[r²SCAN] Si2B3O4N3 (space group P1): total spin moment = 0.00 μB per formula unit
[r²SCAN+rVV10] CaMgBeN₂ (space group P4/nmm): net moment = 0.00 μB/formula unit
[r²SCAN+rVV10] NaAsSe₂ (space group Pc): total magnetic moment per formula unit = 0.00 μB
[r²SCAN+rVV10] BaRuO₃ (space group Cmcm): total magnetic moment per formula unit = 0.00 μB
[r²SCAN+rVV10] Na₂InAlS₄ (space group I4̄): magnetic moment = 0.00 μB/formula unit
[r²SCAN] CuSc₃O₅ (space group P6̄m2): total magnetic moment = 0.00 μB per formula unit
[r²SCAN] ZnV2Te4 (space group C2/m) (remark: another spin order may be lower): total spin moment = 4.02 μB per formula unit
[r²SCAN] Lu2NiMnO6 (space group P21/c): magnetic moment = 0.00 μB/formula unit